At the DFT (r2SCAN) level, a nitrogen-for-oxygen substitution adjacent to a vacant oxygen site (N_O–Vac_O) in alpha-quartz germanium oxide (remark: N_O–v_O(+2) has rearranged away from the named sites; a lower state of N_O–v_O(+2) may be missing; N_O–v_O(+1) has rearranged away from the named sites) shows a transition level above valence band (+2/+1) of 0.17 eV.